At the DFT (r2SCAN) level, Ba$_{3}$Bi$_{2}$O$_{6}$ in I4/mmm, #139 shows a bulk over shear modulus of 2.40, a longitudinal sound speed of 4.09 km/s, a transverse sound speed of 2.12 km/s, a mean sound speed of 2.37 km/s, a Debye temperature of 263 K and a minimum lattice thermal conductivity of 0.64 W/(m K).

According to r2SCAN, with independent particles, ScZn2Ge in P4/mmm has a film's extinction coefficient k at 365 nm of 2.82 and a film's refractive index n at 365 nm of 1.89.

According to MEAM (force field), CoMn$_{3}$Ni$_{4}$ in P4/mmm, #123 (remark: not the ground state) has a lowest optical phonon at the zone centre (negative if imaginary) of 67.60 cm⁻¹.

At the r2SCAN with HSE06 band edges level, a vacancy on the Sc sublattice in SrSc$_{2}$S$_{4}$ in Pnma, #62 (4c site (0.06, 0.25, 0.39)) (remark: further charges may be stable) shows a transition level above valence band (+3/+1) of 0.12 eV, a transition level below conduction band (+3/+1) of 2.21 eV, a transition level above valence band (+1/-1) of 0.70 eV, a transition level below conduction band (+1/-1) of 1.63 eV, a transition level above valence band (-1/-3) of 1.03 eV and a transition level below conduction band (-1/-3) of 1.30 eV.

At the DFT (r2SCAN) level, HfTi$_{2}$NiIr$_{2}$Al$_{3}$ in Amm2, #38 shows a mean Bader charge (Hf) of 1.60 e, a mean Bader charge (Ti) of 1.47 e, a mean Bader charge (Ni) of -3.09 e, a mean Bader charge (Ir) of -2.97 e and a mean Bader charge (Al) of 1.50 e.

According to DFT (r2SCAN), Ag$_{6}$ScF$_{12}$ in R$\bar{3}$, #148 has a resistivity times mean free path along worst axis of 194 ×10⁻¹⁶ Ω m² and a spin polarisation of current of -100 %.

According to SevenNet-l3i5 (machine-learned potential), Heusler FeCo$_{2}$Ge (biaxial ε$_{∥}$ = -1%, (110) plane) has a volume of 11.7 Å³ per atom.

According to r2SCAN+rVV10, C$_{5}$H$_{7}$Cl$_{4}$N$_{2}$Sb in P2$_{1}$/c, #14 has an energy above hull of 129 meV/atom, a cohesive energy of 4.25 eV/atom, a density of 2.26 g/cm³ and a formation energy with spin-orbit coupling of -0.433 eV/atom.

At the r2SCAN+rVV10 level, Rb$_{2}$MgI$_{2}$Cl$_{2}$ in I4/mmm, #139 shows a calculated least direct gap of 4.25 eV and a calculated band gap with spin-orbit coupling of 3.94 eV.

According to r2SCAN+rVV10, La6RhP2S3 in C2/m has a mean Bader charge (La) of 1.62 e, a mean Bader charge (Rh) of -1.69 e, a mean Bader charge (P) of -1.81 e and a mean Bader charge (S) of -1.46 e.

According to r2SCAN with HSE06 band edges, Ca on Zr's site in CaZr2TeO8 in Cmmm (in the growth that favours it most) has a formation energy with Fermi level at valence band top (charge +1) of 3.55 eV, a formation energy with Fermi level at valence band top (charge 0) of 3.44 eV, a formation energy with Fermi level at valence band top (charge -1) of 4.60 eV and a formation energy with Fermi level at valence band top (charge -2) of 5.86 eV.

According to DFT (r2SCAN), Ti$_{2}$PtPdGa$_{2}$ in P$\bar{6}$m2, #187 (pressure: 4 GPa) has a lowest optical phonon at the zone centre (negative if imaginary) of 85.45 cm⁻¹.